Calculated properties

Q: What does r2SCAN give for the Th-Cu-Hg compound ThCu5Hg (Pnma)?
A: The volume is 15.7 Å³ per atom.

Task: estimate the PET-OMat-S (machine-learned potential) result for a Co-on-Mn substitution (site 1 of 2) in Mn-Fe-Ni compound Mn2FeNi (I-4m2) (1 in 16) (remark: doubtful: it relaxed to a cell whose proportions differ from the given one's by over 8%).
Answer: substitution energy 0.29 eV

Q: What does r²SCAN+U give for Ce6IrBr10 (P-1)?
A: The electrons per atom (filled shells, Ce 5d) is 1.8, the band centre from the valence band top (filled shells, Ce 5d) is -3.29 eV, the electrons per atom (filled shells, Ce 4f) is 1.2, the band centre from the valence band top (filled shells, Ce 4f) is -1.45 eV, the electrons per atom (filled shells, Ir 5d) is 7.7 and the band centre from the valence band top (filled shells, Ir 5d) is -3.04 eV.

Q: What does r²SCAN+rVV10 give for In2UBr4F2 (C2/m)?
A: The hole mass (along b) is 9.0 m_e and the hole mass (at 9° from the normal to the ab plane) is 43 m_e.

Task: estimate the r2SCAN result for the lead thulium sulfide PbTm2S4 (Pnma).
Answer: hole mass (along b) 1.2 m_e, hole mass (along c) 1.4 m_e and hole mass (along a) 2.5 m_e

Q: What does r2SCAN give for trirutile magnesium bismuthate?
A: The mean Bader charge (Bi) is 2.65 e, the mean Bader charge (Mg) is 1.77 e and the mean Bader charge (O) is -1.18 e.

Q: What does r²SCAN+rVV10 give for melt-quenched amorphous Sn11Ga10.6In10.6Zn7.1O60.8 (remark: a learned potential made the glass)?
A: The harmonic heat capacity (100 K) is 0.178 J/(g K), the harmonic heat capacity (150 K) is 0.262 J/(g K), the harmonic heat capacity (200 K) is 0.326 J/(g K), the harmonic heat capacity (250 K) is 0.374 J/(g K), the harmonic heat capacity (300 K) is 0.409 J/(g K) and the harmonic heat capacity (400 K) is 0.453 J/(g K).

Q: What does r2SCAN give for a Ga-on-Al substitution in Sc-Zn-Al compound Sc2ZnAl2 (P4/mbm) (1 in 16)?
A: The substitution energy is -0.42 eV.